First-principles data

Compound & Symmetry & Method & Result \\
\hline
Y2AsO & R-3m & r2SCAN+rVV10 & unit cell volume (hexagonal axes) 224.4 Å³; number of formula units Z 3 \\
CrB3O6 & Ibam & DFT-PBE & unit-cell volume (Z = 4) 332.8 Å³; volume per atom 8.320 Å³ \\